DFT results

Mg2Y2MnS6 [C2/m] by DFT (r2SCAN) (remark: another spin order may be lower) -> net moment 5.00 μB/formula unit
Co2AlSi [P21] by DFT (PBEsol) (remark: another spin order may be lower) -> net moment per formula unit 0.88 μB
YScGe [R3m] by DFT (r2SCAN) -> total magnetic moment 0.14 μB per formula unit
CrVO3 [R3c] by DFT (PBE) -> total spin moment 0.00 μB per formula unit
Y4Co4InGa [P4/m] by HISS (remark: doubtful: it relaxed to a cell whose proportions differ from the given one's by over 8%; another spin order may be lower) -> net moment 4.73 μB/formula unit
BiRuO5 [C2/c] by r2SCAN+rVV10 (remark: the magnetic order is undecided) -> magnetic moment 0.18 μB per formula unit
ScNi6In6 [Immm] by DFT (r2SCAN) -> net moment 1.03 μB/formula unit
MnV2S6 [C2/m] by optB88-vdW -> total magnetic moment 0.79 μB/formula unit